Simulation summary

## Al$_2$BiLaO$_6$ (R3, #146)
DFT (PBE) results
unit cell volume (hexagonal axes): 338.8 Å³
number of formula units Z: 3

## Ir$_3$Si$_2$ (P$\bar{3}$m1, #164)
vdW-DF3-opt1 results
unit-cell volume: 71.15 Å³
number of formula units Z: 1